Simulation summary

crystal & symmetry & system & lab value & method & result \\
\hline
OTlZr$_{3}$ & Cmcm, orthorhombic & - & - & r2SCAN meta-GGA & D$_{calc}$ 8.86 g/cm3; energy relative to the most stable decomposition products 43 meV atom⁻¹; cohesive energy 5.63 eV atom⁻¹; N(E$_{F}$) 0.53 per eV per atom \\
Be$_{2}$MgSe$_{3}$ & Cmc2$_{1}$, orthorhombic & - & - & r2SCAN meta-GGA & D$_{calc}$ 3.89 g/cm3; energy relative to the most stable decomposition products 33 meV atom⁻¹; cohesive energy 3.90 eV atom⁻¹ \\
Al$_{5}$C$_{3}$N & P6$_{3}$/mmc, hexagonal & - & Al5C3N (P63mc): density = 3.039 g/cm³ (X-ray density, X-ray diffraction) & r2SCAN+rVV10 & D$_{calc}$ 3.09 g/cm3; energy relative to the most stable decomposition products 46 meV atom⁻¹; cohesive energy 5.69 eV atom⁻¹ \\
AsCu$_{3}$O$_{4}$ & Pc, monoclinic & without spin polarization & - & r2SCAN+U & D$_{calc}$ 5.82 g/cm3 \\